DFT results

Zn3Ba4 [I4/mmm, tetragonal] / r2SCAN+rVV10 / Ba 5d contribution to N(E_F) in states per eV per Ba atom 0.82 / Zn 3d contribution to N(E_F) in states per eV per Zn atom 0.005